DFT results

Calculations on SrNbF6 (R-3m) with DFT (r2SCAN) yield a magnetic moment of 0.12 μB per atom.